DFT results

Q: What does PBEsol give for TiTaO4 (Cmmm)?
A: The unit cell volume is 133.3 Å³ and the number of atoms in the cell is 12.

Task: estimate the rev-vdW-DF2 result for AgGaP2SeS5 (P1).
Answer: unit cell volume (Z = 1) 209.9 Å³ and volume per atom 20.99 Å³

Q: What does r2SCAN+rVV10 give for Sc3S4 (I4/mmm)?
A: The unit cell volume (Z = 2) is 273.0 Å³.

Q: What does r2SCAN+rVV10 give for Sb4TeS2 (R-3m)?
A: The unit cell volume (hexagonal axes, Z = 3) is 589.1 Å³.

Q: What does r2SCAN+rVV10 give for molybdenum tribromide (Pmmn)?
A: The unit cell volume is 458.9 Å³ and the number of atoms in the cell is 16.

Q: What does WC give for Cs2SnGeF2Br4 (Pm)?
A: The unit cell volume (10 atoms) is 295.6 Å³.

Task: estimate the r2SCAN+SOC result for TiZn2Ge (P4/mmm).
Answer: unit cell volume 58.72 Å³, number of atoms in the cell 4 and volume per atom 14.68 Å³

Task: estimate the r2SCAN result for Ir3Au (R-3m).
Answer: unit cell volume (hexagonal axes) 180.5 Å³, number of atoms in the cell 12 and volume per atom 15.04 Å³

Task: estimate the PBEsol result for WRu (P4/nmm).
Answer: unit cell volume 58.58 Å³, number of atoms in the cell 4 and volume per atom 14.64 Å³

Task: estimate the PET-OMat-S (machine-learned potential) result for Ag2CuAl9 (C2/m).
Answer: unit cell volume (Z = 2) 392.7 Å³ and volume per atom 16.36 Å³

Task: estimate the PBE+D3(BJ) result for BiSbSe3 (R3m).
Answer: unit cell volume (hexagonal axes, 15 atoms) 406.9 Å³ and volume per atom 27.13 Å³

Task: estimate the RPBE result for Hf2TiTaN4 (I-4m2).
Answer: unit cell volume (16 atoms) 178.5 Å³ and volume per atom 11.16 Å³